Calculated properties

crystal & symmetry & case & functional & result \\
\hline
intermetallic V12PdGa3 & Pmmm, orthorhombic & - & r²SCAN & d ln M/d ln V 8.18; bulk modulus B 147 GPa \\
C18H14N2S4 & P21/c, monoclinic & - & r2SCAN+rVV10 & mean C Bader volume 10.1 Å^3; mean H Bader volume 6.7 Å^3; mean N Bader volume 10.8 Å^3; mean S Bader volume 26.7 Å^3 \\
film of orthorhombic Cu3Al (001) on cubic TiN (100) & - & - & r2SCAN+rVV10 & separation work 1.69 J/m^2; minimum distance across the interface d_min 2.06 Å; ΔΦ (Cu3Al relative to TiN) 1.94 eV \\
intermetallic BaCuGa6 & P4/mmm, tetragonal & - & r²SCAN & Ba 5d PDOS at E_F (states/eV/Ba atom) 0.32; Cu 3d PDOS at E_F (states/eV/Cu atom) 0.062; Ga 4s PDOS at E_F (states/eV/Ga atom) 0.044; Ga 4p PDOS at E_F (states/eV/Ga atom) 0.20 \\
Sr2Bi2O2Se3 & C2/m, monoclinic & H interstitial (H_i), optimal growth conditions for forming the defect & r2SCAN with HSE06 band edges & formation energy with the Fermi level at midgap 0.82 eV \\
cesium strontium manganese chloride (Cs2SrMnCl6) & Fm-3m, cubic & - & r2SCAN+U+rVV10 shifted to the HSE06 gap & direct absorption onset at α = 10 μm⁻¹ 6.53 eV; direct optical absorption coefficient α at λ = 589 nm 0.00 per μm; ideal solar cell efficiency for a 0.5 μm thick absorber with direct absorption only 0.0 % \\
AuIrO2 & P63/mmc & - & HISS & min. optical phonon freq. at Γ (imag. as negative) 38.84 cm-1 \\
Lu2CCl2 & R-3m, rhombohedral & - & HSE06+SOC & a-axis electrical conductivity per relaxation time σ/τ of the undoped material at 900 K 0.0014 ×10¹⁸ per Ω m s \\
intermetallic Fe2NiPd & I4/mmm, tetragonal & - & r2SCAN+SOC & m_L(Ni) with spins along the c direction 0.043 μB; orbital magnetic moment of nickel with spins along the a axis 0.048 μB \\
LaHg3Al & I4mm & - & MACE-MPA-0 (machine-learned potential) & Hill-averaged shear modulus G_H 16.48 GPa; isotropic Young's modulus in the Voigt–Reuss–Hill (VRH) scheme 45.37 GPa; second-order elastic constant C11 73.33 GPa; second-order elastic constant C12 49.98 GPa; second-order elastic constant C13 56.64 GPa; second-order elastic constant C33 79.49 GPa \\
rhombohedral LaAlO3 & R-3c, rhombohedral & Si-F pair (Si_Al–F_O) & HSE06 & association energy (F_O^+ + Si_Al^+ -> (F_O–Si_Al)^2+, positive if bound) -0.25 eV \\
vanadium hafnium sulfide (VHfS4) & I-4, tetragonal & ferromagnetic order & WC & spin polarization near E_F 76.93 %; maximum local spin moment 0.827 μB \\
GdBe2B4O8(BO3) & Pna21 & - & r²SCAN & avg. Bader charge (Gd) 2.29 e; avg. Bader charge (Be) 1.76 e; avg. Bader charge (B) 2.43 e; avg. Bader charge (O) -1.63 e \\
Fm-3m CaS(100) on F-43m AlP(110) & - & - & r2SCAN+rVV10 with HSE06 band edges & valence band discontinuity ΔE_v (positive if higher in CaS) -0.414 eV; conduction band discontinuity ΔE_c (positive if higher in CaS) 0.716 eV \\
niobium nickel nitride (Nb3NiN) & Cmcm, orthorhombic & - & r²SCAN & μ_Ni 0.12 μB \\
ZrPN3 & C2/c, monoclinic & electron carriers & r2SCAN+SOC & thermopower at 900 K for a doping level of 1e+18 cm⁻³ -709 μV K⁻¹; thermopower at 900 K for a doping level of 1e+19 cm⁻³ -511 μV K⁻¹; thermopower at 900 K for a doping level of 1e+20 cm⁻³ -313 μV K⁻¹; thermopower at 900 K for a doping level of 1e+21 cm⁻³ -121 μV K⁻¹ \\
rubidium indium uranium chloride (RbInUCl6) & P-31c, trigonal & - & HSE06 & computed E_g 2.95 eV \\
KNd3Te8 & P21/c & - & r2SCAN+rVV10 shifted to the HSE06 gap & long-wavelength refractive index 4.21; high-frequency dielectric constant 17.7; long-wavelength birefringence 2.212; 589 nm birefringence 0.707; direct absorption onset at α = 1 μm⁻¹ 1.06 eV \\
Sr2Te2S5 & P-1, triclinic & - & r2SCAN+rVV10 & average electron effective mass 0.70 mₑ \\
hafnium molybdenum silicide (Hf5MoSi4) & P4/m, tetragonal & - & LDA & DOS within ~0.4 eV of E_F 0.473 states/eV per atom \\
Na3Sc2PaS6 & C2/m & - & r²SCAN & net magnetic moment μ 0.00 Bohr magnetons per atom \\
CaMgCrO4F & C2/c, monoclinic & - & r2SCAN+U & EFG V_zz (Ca) 5.17 ×10²¹ V/m²; η_Q(Ca) 0.02; modulus of the calcium nuclear quadrupole coupling e²Qq/h 5.10 MHz; maximum calcium nuclear quadrupole resonance (NQR) frequency 1.09 MHz; EFG V_zz (Mg) -1.33 ×10²¹ V/m²; η_Q(Mg) 0.22 \\
Rb3CeSb2Te6 & C2/m, monoclinic & - & r2SCAN+rVV10 & formation energy from the elements -0.95 eV atom⁻¹ \\
DyP & Fm-3m & (110) surface, ending in half a plane of DyP over DyP & r²SCAN & work function φ 4.09 eV \\
rubidium copper fluoride (Rb4CuF7) & C2/m, monoclinic & - & r²SCAN & mean Rb Bader volume 25.8 Å^3; mean Cu Bader volume 7.2 Å^3; mean F Bader volume 16.0 Å^3 \\
C12N2Br2F8 & P21/c, monoclinic & - & r2SCAN+rVV10 & E_above_hull 355 meV atom⁻¹; cohesive energy 5.17 eV atom⁻¹; theoretical density 2.58 g/cc \\
indium gallium oxide (In2Ga4O9) & P-3c1, trigonal & - & HSE06, on the structure from r2SCAN & high-frequency dielectric constant (HSE06) 3.99 \\
calcium silver gold nitride (Ca6Ag2AuN) & P21/c, monoclinic & - & r²SCAN & formation energy from the elements -0.53 eV atom⁻¹ \\
strontium hafnium oxide (Sr2Hf3O8) & C2/m, monoclinic & missing Hf atom (V_Hf), 4h site at (0, 0.26, 0.5) & r2SCAN with HSE06 band edges & E_ZPL (electron capture, initial charge -2) 3.49 eV; lattice reorganization energy λ (e⁻ capture, initial q = -2) 3.57 eV; mean phonon energy E_ph for capture of an electron by the -2 charge state 53 meV; HR factor S, lower limit (e⁻ capture, charge state -2) 67.0; classical electron capture barrier ΔE_b (initial charge -2) 0.00 eV \\
Y10Sn3Te3 & P-62m & - & r²SCAN & resistivity × MFP, worst axis 44.5 ×10⁻¹⁶ Ω m²; spin polarisation of the current 52 % \\
intermetallic Fe2CoGa & F-43m, cubic & - & PBEsol+DMFT at 600 K with a fixed double counting, paramagnetic & charge gap of the paramagnetic DMFT solution 0.0 eV; largest unscreened (instantaneous) local moment along one axis within DMFT 2.69 μB; long-time local moment from DMFT 2.43 μB \\
RbMnHP3O10 & C2, monoclinic & - & r2SCAN+U & net magnetization 0.21 T \\